Formula, Symmetry, System, Functional, Remark, Energy relative to the ordered C2 structure [meV/atom]
Al₂Ag₂STe₃, P1, P1 order with 42% unlike pairs, DFT-HSE06, -, 7.613
Zn2Cd2S2SeTe, Fmm2, -, DFT-HSE06, doubtful: it includes the strain energy of another functional's geometry, 8.880